formula	space group	method	Reuss bulk modulus K_R at room temperature (r2SCAN) [GPa]
La2MgNi2	P4/mbm	r2SCAN, Reuss's bound at 300 K	53.1